First-principles data

- rock-salt EuTe: r2SCAN+rVV10 ρ_calc 6.74 g cm⁻³, E_compound − E_competing phases -424 meV per atom, cohesion energy 4.42 eV atom⁻¹, total DOS at the Fermi energy 0.20 per eV per atom; vs experiment: density = 6.48 g/cm³
- C54 RuAl2, neutral point defect v_Ru, at the Ru-rich extreme: DFT-r2SCAN total moment difference (final − initial) 0.0 Bohr magnetons